Simulation summary

rVV10 run on WCo₃ (P-6m2) finished: volume of the conventional unit cell = 50.56 Å³, number of formula units Z = 1, volume per atom = 12.64 Å³